tetragonal Cu2MgS4Si (I-42m), vacant sulfur site (Va_S), at the defect's most favorable μ limit by r²SCAN with HSE06 band edges => formation energy at the VBM for charge state +2 1.31 eV, formation energy at the VBM for charge state +1 2.29 eV, formation energy at the VBM for charge state 0 2.48 eV, formation energy at the VBM for charge state -1 4.86 eV, formation energy at the VBM for charge state -2 7.41 eV, formation energy at the VBM for charge state -3 11.08 eV
Ba2PtAg2 (C2/m) by r2SCAN => N_5d(E_F) of Ba in states/(eV·Ba atom) 0.53, N_5d(E_F) of Pt in states/(eV·Pt atom) 0.16, N_4d(E_F) of Ag in states/(eV·Ag atom) 0.029
Pd8Si2Te (C2/m) by r2SCAN => unscreened free-carrier plasma energy ħω_p 4.55 eV, lowest principal unscreened plasma frequency 3.82 eV, lowest volume plasmon energy E_p 16.67 eV, localised surface plasmon Q factor (−ε_1/ε_2) for 633 nm light 0.24, solar absorptance α_s (opaque) 39 %, luminous transmittance of a 10 nm thick film 28 %
Al(111) on YAlO3(100) (orthorhombic perovskite structure) by r²SCAN+rVV10 => interlayer distance at the interface 2.04 angstrom
cubic InO6Sr2Ta (Fm-3m), electrons as charge carriers by r²SCAN+SOC => Seebeck coefficient α for a doping density of 1e+18/cm³ at 900 K -860 uV/K, Seebeck coefficient α for a doping density of 1e+19/cm³ at 900 K -661 uV/K, Seebeck coefficient α for a doping density of 1e+20/cm³ at 900 K -463 uV/K, Seebeck coefficient α for a doping density of 1e+21/cm³ at 900 K -268 uV/K
Ruddlesden-Popper Al2La2O7Sr by HSE06 => ε_inf 3.89, n 1.97, Δn 0.004, below-gap reflectance 0.107, electronic polarizability 17.0 Å³ per formula unit
NdMo6Se8 (R-3) by r2SCAN => unscreened free-carrier plasma energy ħω_p 1.21 eV, lowest principal unscreened plasma frequency 0.82 eV, lowest volume plasmon energy E_p 19.89 eV, solar absorptance α_s (opaque) 60 %, luminous transmittance of a 10 nm thick film 30 %, spectral extent of optical hyperbolicity 0.00 eV
orthorhombic Ca2SSe2Zn (Cmc21) by PBEsol => bulk modulus B 45 GPa
MgO, titanium substitutional on magnesium (Ti_Mg) by r²SCAN with HSE06 band edges => emission linewidth at 300 K for hole capture by the +1 charge state 0.75 eV
orthorhombic CuIP4Se4 (Cmce), light: 405, lifetime: 1, gap: HSE06, bands: semilocal, electron mobility: 5, hole mobility: 5 by HSE06, with r²SCAN's spin-orbit correction (remark: with an input set by hand) => calculated energy gap of the cell's light-absorbing material 2.39 eV
Cu3Au-type MnNi3 by r2SCAN => E_AFM − E_FM at the same geometry 117.2 meV per magnetic atom, change in the magnetic energy difference (antiparallel minus parallel) per 1% volume increase 0.43 meV per magnetic atom, relative volume excess of the ferromagnetic state over the antiparallel spin state 0.33 %, FM/AFM ratio of local magnetic moment magnitudes 1.42
orthorhombic Pd3Pt3Ru2 (C222) by r2SCAN => electronic density of states near the Fermi level (within about 0.2 eV) 1.295 states/eV per atom
rhombohedral N2Zr3 (R-3c) by r2SCAN => lowest principal resistivity ρ_min at 300 K (phonon scattering only) 30.88 μΩ-cm
rhombohedral Cu3Se3Y (R-3) by HSE06 => calculated smallest direct gap 2.06 eV, calculated E_g (with SOC) 1.89 eV; vs measured: Cu3Se3Y (trigonal, P-3): band gap = 0.88 eV (thermal gap from conductivity)
baddeleyite-type HfO2, strontium–vacancy complex (Sr_Hf–Va_O) by HSE06 (remark: the host may rearrange around Sr_Hf–v_O(+2); a lower state of Sr_Hf–v_O(+2) may be missing; the host may rearrange around Sr_Hf(+2)) => complex binding energy for Fermi level at the host's own trapped hole's level (positive = bound) 0.33 eV
monoclinic Co2Hf6N (P21/c) by r2SCAN => Co-site V_zz 5.97 ×10²¹ V/m², EFG asymmetry parameter η at the Co site 0.55, abs(C_Q) for Co 60.6 MHz, highest zero-field quadrupole resonance frequency of the Co nuclei 12.6 MHz, N-site V_zz -1.02 ×10²¹ V/m², EFG asymmetry parameter η at the N site 0.53